First-principles data

* Hg3Cd4Te6I2 (Cm): DFT-r2SCAN volume of the conventional unit cell 2204 Å³, number of atoms in the cell 60
* LiCaAs (P4/nmm): SevenNet-l3i5 (machine-learned potential) (remark: doubtful: it relaxed to a cell whose proportions differ from the given one's by over 8%) volume of the conventional unit cell (Z = 2) 163.4 Å³